Calculated properties

## chalcopyrite AlGaAs2, As self-interstitial (As(i)), in the growth that favours it most
r2SCAN with HSE06 band edges results
defect formation energy of the +3 charge state for E_F at the valence band edge: 2.88 eV
defect formation energy of the +2 charge state for E_F at the valence band edge: 2.97 eV
defect formation energy of the +1 charge state for E_F at the valence band edge: 2.66 eV
defect formation energy of the 0 charge state for E_F at the valence band edge: 3.45 eV
defect formation energy of the -1 charge state for E_F at the valence band edge: 4.31 eV

## SrPTe3 (space group P21/c), P vacancy, in the growth that favours it most
r2SCAN+rVV10 with HSE06 band edges results
defect formation energy of the +2 charge state for E_F at the valence band edge: 0.25 eV
defect formation energy of the +1 charge state for E_F at the valence band edge: 0.24 eV
defect formation energy of the 0 charge state for E_F at the valence band edge: 1.38 eV
defect formation energy of the -1 charge state for E_F at the valence band edge: 2.47 eV

## low-temperature WLa2O6, interstitial H atom (H(i)), in the growth that favours it most
r2SCAN with HSE06 band edges results
defect formation energy of the +1 charge state for E_F at the valence band edge: -2.28 eV
defect formation energy of the -1 charge state for E_F at the valence band edge: 4.83 eV

## Al4CdAs4Se (space group #160), Se vacancy (V(Se)), in the growth that favours it most
r2SCAN with HSE06 band edges results
remark: further charges may be stable
defect formation energy of the +2 charge state for E_F at the valence band edge: 0.42 eV
defect formation energy of the 0 charge state for E_F at the valence band edge: 1.05 eV
defect formation energy of the -1 charge state for E_F at the valence band edge: 2.78 eV
defect formation energy of the -2 charge state for E_F at the valence band edge: 4.68 eV

## α-trisilicon tetranitride, interstitial Ta atom (Ta(i)), in the growth that favours it most
r2SCAN with HSE06 band edges results
remark: further charges may be stable
defect formation energy of the -1 charge state for E_F at the valence band edge: 12.80 eV
defect formation energy of the -2 charge state for E_F at the valence band edge: 18.40 eV
defect formation energy of the -3 charge state for E_F at the valence band edge: 23.86 eV

## Be2Si2As3P (space group #5), P on the As site (P(As)), site 4c at 0.25 0.26 0.77, in the growth that favours it most
r2SCAN with HSE06 band edges results
defect formation energy of the 0 charge state for E_F at the valence band edge: 0.03 eV

## Ga3AgAs2Se2 (space group #115), Si substituting for Ga (Si(Ga)), site 1d at 0 0 0.5, in the growth that favours it most
r2SCAN with HSE06 band edges results
defect formation energy of the +1 charge state for E_F at the valence band edge: -0.14 eV
defect formation energy of the 0 charge state for E_F at the valence band edge: 0.79 eV

## 10H-carborundum (space group #156), C vacancy (V(C)), site 1a at 0 0 0.48, in the growth that favours it most
r2SCAN with HSE06 band edges results
defect formation energy of the +2 charge state for E_F at the valence band edge: 0.50 eV
defect formation energy of the +1 charge state for E_F at the valence band edge: 2.18 eV
defect formation energy of the 0 charge state for E_F at the valence band edge: 4.20 eV
defect formation energy of the -1 charge state for E_F at the valence band edge: 6.98 eV
defect formation energy of the -2 charge state for E_F at the valence band edge: 9.85 eV

## cesium tetrathioarsenate (space group #62), Mo substituting for As (Mo(As)), in the growth that favours it most
r2SCAN+rVV10 with HSE06 band edges results
defect formation energy of the +1 charge state for E_F at the valence band edge: -1.91 eV
defect formation energy of the 0 charge state for E_F at the valence band edge: 0.04 eV
defect formation energy of the -1 charge state for E_F at the valence band edge: 3.00 eV

## Y4GeO8 (space group #62), Mg substituting for Y (Mg(Y)), site 8d at 0.1 0.01 0.53, in the growth that favours it most
r2SCAN with HSE06 band edges results
defect formation energy of the +2 charge state for E_F at the valence band edge: -0.35 eV
defect formation energy of the +1 charge state for E_F at the valence band edge: 0.49 eV
defect formation energy of the 0 charge state for E_F at the valence band edge: 2.00 eV
defect formation energy of the -1 charge state for E_F at the valence band edge: 3.06 eV

## thallium bismuth ditelluride (space group #166), Pb substituting for Bi (Pb(Bi)), in the growth that favours it most
r2SCAN+rVV10 with HSE06 band edges results
defect formation energy of the 0 charge state for E_F at the valence band edge: 0.19 eV
defect formation energy of the -1 charge state for E_F at the valence band edge: 0.19 eV

## Li2Rb2SiO4 (space group #2), F substituting for O (F(O)), site 2i at 0.23 0.21 0.9, in the growth that favours it most
r2SCAN with HSE06 band edges results
defect formation energy of the +1 charge state for E_F at the valence band edge: -2.66 eV
defect formation energy of the -1 charge state for E_F at the valence band edge: 6.73 eV

## MgSr2Sb2 (space group #36), Ho substituting for Sr (Ho(Sr)), site 4a at 0 0.03 0, in the growth that favours it most
r2SCAN+rVV10 with HSE06 band edges results
defect formation energy of the +1 charge state for E_F at the valence band edge: -0.47 eV
defect formation energy of the 0 charge state for E_F at the valence band edge: 0.88 eV

## stannite-type copper zinc tin sulphide, S vacancy (V(S)), in the growth that favours it most
r2SCAN with HSE06 band edges results
defect formation energy of the 0 charge state for E_F at the valence band edge: 1.18 eV
defect formation energy of the -1 charge state for E_F at the valence band edge: 2.94 eV

## Mg4TeSe2S (space group #115), N substituting for Se (N(Se)), in the growth that favours it most
r2SCAN+rVV10 with HSE06 band edges results
remark: further charges may be stable
defect formation energy of the 0 charge state for E_F at the valence band edge: 1.74 eV
defect formation energy of the -1 charge state for E_F at the valence band edge: 2.60 eV

## ScSr3P3 (space group #14), Sr vacancy (V(Sr)), site 4e at 0.31 0.74 0.79, in the growth that favours it most
r2SCAN+rVV10 with HSE06 band edges results
remark: further charges may be stable
defect formation energy of the +3 charge state for E_F at the valence band edge: 1.93 eV
defect formation energy of the +2 charge state for E_F at the valence band edge: 2.27 eV
defect formation energy of the +1 charge state for E_F at the valence band edge: 3.46 eV
defect formation energy of the 0 charge state for E_F at the valence band edge: 4.23 eV
defect formation energy of the -1 charge state for E_F at the valence band edge: 4.34 eV
defect formation energy of the -2 charge state for E_F at the valence band edge: 5.07 eV

## Bi3ScO6 (space group R-3), interstitial H, in the growth that favours it most
r2SCAN with HSE06 band edges results
defect formation energy of the +1 charge state for E_F at the valence band edge: -1.16 eV
defect formation energy of the -1 charge state for E_F at the valence band edge: 3.84 eV

## Zn4P6N12S (space group #217), N self-interstitial (N(i)), in equilibrium with the phases into which the crystal would decompose
r2SCAN with HSE06 band edges results
remark: further charges may be stable
defect formation energy of the +1 charge state for E_F at the valence band edge: 2.71 eV
defect formation energy of the 0 charge state for E_F at the valence band edge: 4.51 eV
defect formation energy of the -1 charge state for E_F at the valence band edge: 7.66 eV
defect formation energy of the -2 charge state for E_F at the valence band edge: 13.49 eV
defect formation energy of the -3 charge state for E_F at the valence band edge: 18.10 eV

## Nb4CsBr11 (space group #51), F substituting for Br (F(Br)), site 2f at 0.25 0.5 0.58, in the growth that favours it most
r2SCAN+rVV10 with HSE06 band edges results
defect formation energy of the 0 charge state for E_F at the valence band edge: 0.67 eV

## Al2Sr3P4 (space group #15), Sr self-interstitial (Sr(i)), in the growth that favours it most
r2SCAN with HSE06 band edges results
defect formation energy of the +2 charge state for E_F at the valence band edge: 0.79 eV

## In2AgAsS2 (space group #119), Mn substituting for In (Mn(In)), in the growth that favours it most
r2SCAN+rVV10 with HSE06 band edges results
defect formation energy of the -1 charge state for E_F at the valence band edge: 1.45 eV

## calcium nitride fluoride (space group #227), S substituting for F (S(F)), in the growth that favours it most
r2SCAN with HSE06 band edges results
remark: further charges may be stable
defect formation energy of the 0 charge state for E_F at the valence band edge: 1.59 eV
defect formation energy of the -1 charge state for E_F at the valence band edge: 2.37 eV

## hafnium zirconate (space group #4), Y substituting for Hf (Y(Hf)), in the growth that favours it most
r2SCAN with HSE06 band edges results
defect formation energy of the +1 charge state for E_F at the valence band edge: 1.44 eV
defect formation energy of the 0 charge state for E_F at the valence band edge: 1.92 eV
defect formation energy of the -1 charge state for E_F at the valence band edge: 2.74 eV

## Al3O3N (space group #166), Mg substituting for Al (Mg(Al)), site 3a at 0 0 0, in the growth that favours it most
r2SCAN with HSE06 band edges results
remark: further charges may be stable
defect formation energy of the 0 charge state for E_F at the valence band edge: 1.87 eV
defect formation energy of the -1 charge state for E_F at the valence band edge: 3.18 eV

## ZnLaPO (space group #129), Al substituting for Zn (Al(Zn)), in the growth that favours it most
r2SCAN with HSE06 band edges results
remark: further charges may be stable
defect formation energy of the +1 charge state for E_F at the valence band edge: 0.04 eV
defect formation energy of the 0 charge state for E_F at the valence band edge: 1.47 eV

## barium pentatitanate (space group #14), Ba vacancy (V(Ba)), in the growth that favours it most
r2SCAN with HSE06 band edges results
remark: further charges may be stable
defect formation energy of the +3 charge state for E_F at the valence band edge: 0.46 eV
defect formation energy of the +2 charge state for E_F at the valence band edge: 1.46 eV
defect formation energy of the +1 charge state for E_F at the valence band edge: 2.87 eV
defect formation energy of the 0 charge state for E_F at the valence band edge: 4.39 eV
defect formation energy of the -2 charge state for E_F at the valence band edge: 6.63 eV

## Y6TeO12 (space group #148), Sb substituting for Te (Sb(Te)), in the growth that favours it most
r2SCAN with HSE06 band edges results
remark: further charges may be stable
defect formation energy of the +1 charge state for E_F at the valence band edge: 1.60 eV
defect formation energy of the 0 charge state for E_F at the valence band edge: 0.94 eV
defect formation energy of the -1 charge state for E_F at the valence band edge: 2.02 eV

## SrBaO2 (space group #166), N substituting for O (N(O)), in the growth that favours it most
r2SCAN with HSE06 band edges results
defect formation energy of the +3 charge state for E_F at the valence band edge: -1.83 eV
defect formation energy of the +2 charge state for E_F at the valence band edge: -1.13 eV
defect formation energy of the +1 charge state for E_F at the valence band edge: -0.05 eV
defect formation energy of the 0 charge state for E_F at the valence band edge: 1.29 eV
defect formation energy of the -1 charge state for E_F at the valence band edge: 3.75 eV

## wolframite-type GaTaO4 (space group P2/c), Ta on Ga's site, in the growth that favours it most
r2SCAN with HSE06 band edges results
defect formation energy of the +2 charge state for E_F at the valence band edge: -6.99 eV
defect formation energy of the 0 charge state for E_F at the valence band edge: 1.98 eV

## Y3LuO6 (space group #5), Lu on the Y site (Lu(Y)), site 4c at 0.22 0.53 0.47, in the growth that favours it most
r2SCAN with HSE06 band edges results
remark: further charges may be stable
defect formation energy of the 0 charge state for E_F at the valence band edge: 0.08 eV

## InYF6 (space group #225), Mg substituting for In (Mg(In)), in the growth that favours it most
r2SCAN with HSE06 band edges results
remark: further charges may be stable
defect formation energy of the -1 charge state for E_F at the valence band edge: 4.18 eV

## GaLaSr2O5 (space group #69), O vacancy (V(O)), site 8e at 0.25 0.25 0, in the growth that favours it most
r2SCAN with HSE06 band edges results
remark: further charges may be stable
defect formation energy of the +2 charge state for E_F at the valence band edge: -4.90 eV
defect formation energy of the +1 charge state for E_F at the valence band edge: -1.47 eV
defect formation energy of the 0 charge state for E_F at the valence band edge: 2.86 eV